We ran r²SCAN on NaO4Pu (P2_1/c, monoclinic) and found that its energy above the hull (EAH) is 37 meV atom⁻¹, its cohesive energy (E_coh) is 4.96 eV per atom, its density ρ is 6.34 g/cm^3 and its spin-orbit-corrected formation energy per atom is -2.423 eV per atom.